First-principles data

* Ba2Sr2PdO5 [Immm]: r²SCAN volume of the unit cell 351.6 Å³, number of atoms in the cell 20
* ScInAl2O6 [R3]: DFT-LDA volume of the conventional unit cell (hexagonal axes, 30 atoms) 292.1 Å³
* MgTiRhGa [F-43m]: r2SCAN+rVV10 unit-cell volume (Z = 4) 236.5 Å³
* Sr2NiI [P2_1/m]: PET-OMat-S (machine-learned potential) conventional cell volume (Z = 2) 270.5 Å³
* CoGaRhO4 [P4_122]: r2SCAN+U conventional cell volume (Z = 4) 297.4 Å³, volume per atom 10.62 Å³
* In6NP5 [Pmm2]: r2SCAN+D3(BJ)-ATM volume of the conventional unit cell (12 atoms) 282.4 Å³
* Sb2SSe2 [C2/m]: rVV10 conventional cell volume 271.3 Å³, number of atoms in the cell 10, volume per atom 27.13 Å³
* Ti3WCo2 [P4/mmm]: r²SCAN cell volume V 85.50 Å³, number of atoms in the cell 6, volume per atom 14.25 Å³
* Y3Sc2GaN6 [Pmm2]: MACE-MPA-0 (machine-learned potential) conventional cell volume (Z = 1) 155.5 Å³
* ScRuIr5SnB [Imm2]: r²SCAN volume of the conventional unit cell 259.0 Å³, number of formula units Z 2, volume per atom 14.39 Å³
* SmTh2Al6 [P6/mmm]: r²SCAN conventional cell volume (9 atoms) 210.5 Å³
* Ba2TiTaO6 [Fm-3m]: r²SCAN cell volume V (Z = 4) 533.0 Å³
* GaB2P3 [P3m1]: DFT-LDA unit cell volume (6 atoms) 84.27 Å³
* Ba2CaPbO [P4/mmm]: GGA-PBE unit cell volume 154.1 Å³, number of formula units Z 1, volume per atom 30.82 Å³
* CaFeSn [P4/nmm]: GGA-PBEsol cell volume V (Z = 2) 133.0 Å³
* Sc2BiAlO6 [P-6m2]: GGA-PBEsol unit cell volume 127.9 Å³, number of atoms in the cell 10
* In2Ga3AsBi4 [R3m]: HSE unit cell volume (hexagonal axes) 980.5 Å³, number of atoms in the cell 30
* HfIrSi [P-62m]: r²SCAN cell volume V 140.5 Å³, number of atoms in the cell 9
* BiAlO3 [Cm]: HSE unit cell volume 119.4 Å³, number of atoms in the cell 10, volume per atom 11.94 Å³
* Co3Mn3V2O16 [P1]: r2SCAN+U volume of the conventional unit cell (Z = 1) 239.3 Å³, volume per atom 9.970 Å³
* Mg2YAg [F-43m]: MS2 conventional cell volume 352.2 Å³, number of atoms in the cell 16
* CoPtNi3Al3 [Amm2]: GGA-PBEsol cell volume (16 atoms) 190.8 Å³
* VW3NiSi7 [Pmm2]: PET-OMat-S (machine-learned potential) cell volume (12 atoms) 185.4 Å³
* KLiO2 [Cmme]: r2SCAN+rVV10 unit cell volume (16 atoms) 195.8 Å³
* KRa3F6 [R-3m]: r²SCAN unit-cell volume (hexagonal axes) 769.8 Å³, number of atoms in the cell 30
* PbB2O4 [R-3]: r²SCAN unit-cell volume (hexagonal axes) 817.1 Å³, number of atoms in the cell 63
* Zr3BeN [Cmcm]: r²SCAN volume of the unit cell (20 atoms) 323.4 Å³
* NaCu2AsSe4 [P-42m]: GGA-PBEsol unit-cell volume 185.6 Å³, number of atoms in the cell 8
* Cs2TiW3O12 [R3m]: r²SCAN unit cell volume (hexagonal axes, 54 atoms) 814.3 Å³, volume per atom 15.08 Å³
* ZnInSbTe [R3m]: r2SCAN+rVV10 conventional cell volume (hexagonal axes, 12 atoms) 379.1 Å³, volume per atom 31.59 Å³
* Ca2HgP2 [I4/mmm]: PBEsol+D3 unit-cell volume (10 atoms) 257.7 Å³, volume per atom 25.77 Å³
* alpha-B [R-3m]: PET-OMat-S (machine-learned potential) unit cell volume (hexagonal axes, 36 atoms) 260.2 Å³, volume per atom 7.228 Å³